Computed values

Ba₂SmReO₆ (space group Fm3̄m, no. 225) by r²SCAN (remark: With all its spins parallel, the crystal lies 18 meV per spin above this order in r2SCAN, which is far more than in the model. So its spins don't follow the model, and none of these values can be relied on) → average spin moment per Re atom including induced moments 1.84 μ_B
LaZr4Zn5 (space group P4/mmm) by r²SCAN → average spin moment per La atom including induced moments 0.17 μ_B
Rb3NiO3 (space group C2/m) by r²SCAN+U → average spin moment per Ni atom including induced moments 3 μ_B
Li₄Fe₃AlO₈ (space group R3̄m, no. 166) by r²SCAN+U → average spin moment per Fe atom including induced moments 5 μ_B
NdFe₂Ge₂ (space group I4/mmm, no. 139) by r²SCAN → average spin moment per Fe atom including induced moments 2.67 μ_B
Sr3GdSb3 (space group Cc) by r²SCAN+rVV10 → average spin moment per Gd atom including induced moments 7 μ_B
ZnNi₂F₆ (space group P4₂/mnm, no. 136) by r²SCAN+U → average spin moment per Ni atom including induced moments 2 μ_B
NaMnAlF₆ (space group P3̄1c, no. 163) by r²SCAN+U → average spin moment per Mn atom including induced moments 5 μ_B
LuNi₄Au (space group F4̄3m, no. 216) by r²SCAN → average spin moment per Ni atom including induced moments 0.32 μ_B
TiZn5 (space group Immm) by r²SCAN (remark: With all its spins parallel, the crystal lies 0.42 meV per spin above this order in r2SCAN, which is far more than in the model. So its spins don't follow the model, and none of these values can be relied on) → average spin moment per Ti atom including induced moments 1.32 μ_B
ScInIrO₆ (space group P3̄1c, no. 163) by r²SCAN → average spin moment per Ir atom including induced moments 2.75 μ_B
InCrBr₆ (space group C2, no. 5) by r²SCAN+U+rVV10 → average spin moment per Cr atom including induced moments 3 μ_B
SrAg3Ni4O12 (space group Im-3) by r²SCAN → average spin moment per Ni atom including induced moments 0.75 μ_B
Gd₂Bi₂O₇ (space group Fd3̄m, no. 227) by r²SCAN → average spin moment per Gd atom including induced moments 6.48 μ_B
Ti₃VIr₂ (space group P3̄m1, no. 164) by r²SCAN → average spin moment per V atom including induced moments 0.98 μ_B
Ba₂MnHfSe₅ (space group Cmc2₁, no. 36) by r²SCAN → average spin moment per Mn atom including induced moments 4.93 μ_B
LiBaGdS3 (space group Cmcm) by r²SCAN → average spin moment per Gd atom including induced moments 7 μ_B
Ag2RuF6 (space group P42/mnm) by r²SCAN → average spin moment per Ru atom including induced moments 2 μ_B
Zr₃Mn₂Pd (space group P4/mmm, no. 123) by r²SCAN → average spin moment per Mn atom including induced moments 2.24 μ_B
ZnMnTeO6 (space group P-31c) by r²SCAN+U → average spin moment per Mn atom including induced moments 3 μ_B
Nb₈Fe₂PdSb₄ (space group I4̄2m, no. 121) by r²SCAN (remark: With all its spins parallel, the crystal lies 13 meV per spin above this order in r2SCAN, which is far less than in the model. So its spins don't follow the model, and none of these values can be relied on) → average spin moment per Fe atom including induced moments 2.79 μ_B
Ti₂IrAu₂ (space group Cmmm, no. 65) by r²SCAN → average spin moment per Ti atom including induced moments 0.63 μ_B
La₂Co₃Sn (space group R3̄m, no. 166) by r²SCAN → average spin moment per Co atom including induced moments 1.26 μ_B
EuPt4In (space group F-43m) by r²SCAN+U → average spin moment per Eu atom including induced moments 6.88 μ_B
Cs₂MgMnCl₆ (space group Fm3̄m, no. 225) by r²SCAN+U+rVV10 → average spin moment per Mn atom including induced moments 5 μ_B
Mg₁₄ZnNiO₁₆ (space group P4/mmm, no. 123) by r²SCAN → average spin moment per Ni atom including induced moments 1.93 μ_B
CoCr₂TiO₆ (space group R3, no. 146) by r²SCAN → average spin moment per Co atom including induced moments 2.91 μ_B
NiPdPtIn (space group F4̄3m, no. 216) by r²SCAN → average spin moment per Ni atom including induced moments 0.67 μ_B
CuMg₂Cl₆ (space group C2/m, no. 12) by r²SCAN+U+rVV10 → average spin moment per Cu atom including induced moments 1 μ_B
FeHC₅O₄ (space group C2/m, no. 12) by r²SCAN → average spin moment per Fe atom including induced moments 3.99 μ_B
CaCoTeO6 (space group Cc) by r²SCAN+U → average spin moment per Co atom including induced moments 1 μ_B
CrGeSbO₆ (space group P4₂nm, no. 102) by r²SCAN+U → average spin moment per Cr atom including induced moments 3 μ_B